r2SCAN+SOC gives Ni2Au (space group P-3m1) a net spin moment of 0.46 μB per atom.

r2SCAN meta-GGA gives OsB (space group P-6m2) a net spin moment of 0.00 μB per atom.

r2SCAN+rVV10 gives UIn2PbCl8 (space group P2/m, monoclinic) a net spin moment of 0.17 μB per atom.

r2SCAN meta-GGA gives AlCo7 (space group Fm-3m, cubic) a net spin moment of 1.46 μB per atom.

r2SCAN meta-GGA gives RuMn8 (space group I4/mmm, tetragonal) a net spin moment of 0.01 μB per atom.

r2SCAN+U+rVV10 gives RbCaMnCl5 (space group C2/c) a net spin moment of 0.62 μB per atom.

r2SCAN meta-GGA gives Fe3MnSi4 (space group R3, rhombohedral) a net spin moment of 0.65 μB per atom.

MS-PBEl gives AuFe2Nb3 (space group P4/mmm, tetragonal) a net spin moment of 0.27 μB per atom.

r2SCAN+U predicts that Fe7Li5O12 (space group C2, monoclinic) has a net spin moment of 0.54 μB per atom.

r2SCAN meta-GGA gives IrBi17Y6O36 (space group P1, triclinic) a net spin moment of 0.00 μB per atom.

r2SCAN meta-GGA gives Fe3RbTe3 (space group P2_1/m, monoclinic) a net spin moment of 1.39 μB per atom.

r2SCAN meta-GGA predicts that C11b NbSi2 has a net spin moment of 0.00 μB per atom.

r2SCAN+rVV10 predicts that Ge2SiSe4Br4 (space group P222_1, orthorhombic) has a net spin moment of 0.00 μB per atom.

r2SCAN+U gives Cu17Ca7O24 (space group Pmm2, orthorhombic) a net spin moment of 0.00 μB per atom.

r2SCAN meta-GGA gives W3B2 (space group P4/mbm, tetragonal) a net spin moment of 0.00 μB per atom.

DFT (PBEsol) gives D019 MoCo3 a net spin moment of 0.19 μB per atom.

DFT (PBEsol) gives Pd4NiRh (space group Amm2, orthorhombic) a net spin moment of 0.50 μB per atom.

HSE06 hybrid DFT predicts that Zr2LiN3 (space group Cmcm, orthorhombic) has a net spin moment of 0.00 μB per atom.

r2SCAN meta-GGA gives Ni3CoLa2Si4 (space group P-4m2, tetragonal) a net spin moment of 0.17 μB per atom.

r2SCAN meta-GGA predicts that Sc6Pt2S (space group P21/c) has a net spin moment of 0.06 μB per atom.

r2SCAN meta-GGA predicts that Au2RhSc8 (space group C2/m, monoclinic) has a net spin moment of 0.08 μB per atom.

r2SCAN meta-GGA predicts that UMnAgSe4 (space group Imma, orthorhombic) has a net spin moment of 0.86 μB per atom.

HSE06 hybrid DFT predicts that WCaBa2O6 (space group I4/m, tetragonal) has a net spin moment of 0.00 μB per atom.

r2SCAN meta-GGA gives Mn2Cs3H9 (space group P6_3/mmc, hexagonal) a net spin moment of 0.00 μB per atom.